DFT results

At the r²SCAN level, AlGaIn₂Sb₄ [Amm2, no. 38] shows a volume of the conventional unit cell of 512.8 Å³ and a number of atoms in the cell of 16. At the HSE level, Nb₂Ti₂C₃N [Cmmm, no. 65] shows a volume of the conventional unit cell (16 atoms) of 166.3 Å³. According to r²SCAN, Hg7S6Se [Imm2] has a volume of the conventional unit cell of 746.0 Å³ and a number of atoms in the cell of 28. At the GGA-PBE level, VTaN₂ [P6̄, no. 174] shows a volume of the conventional unit cell (Z = 3) of 124.6 Å³ and a volume per atom of 10.39 Å³. According to SCAN, platinum has a volume of the conventional unit cell of 59.14 Å³, a number of atoms in the cell of 4 and a volume per atom of 14.79 Å³. At the GGA-PBEsol level, TiAg₄TeS₃ [Cm, no. 8] shows a volume of the conventional unit cell of 406.8 Å³, a number of atoms in the cell of 18 and a volume per atom of 22.60 Å³. At the GGA-PBEsol level, Zn5Se4Te [I-4m2] shows a volume of the conventional unit cell (20 atoms) of 467.3 Å³ and a volume per atom of 23.37 Å³. At the vdW-DF-cx level, cubic potassium hexabromoselenate(IV) shows a volume of the conventional unit cell of 1128 Å³ and a number of formula units Z of 4. According to sX-LDA, K₂CsOI [P4/mmm, no. 123] has a volume of the conventional unit cell of 155.0 Å³ and a number of atoms in the cell of 5. According to r²SCAN, Na₃BrI₂ [Imm2, no. 44] has a volume of the conventional unit cell of 490.3 Å³, a number of formula units Z of 2 and a volume per atom of 40.85 Å³. According to r²SCAN, Al₈Pt₃NiRu₄ [I4/mmm, no. 139] has a volume of the conventional unit cell of 426.5 Å³ and a number of formula units Z of 2. According to GGA-PBEsol, TiN [P63/mmc] has a volume of the conventional unit cell (4 atoms) of 37.20 Å³.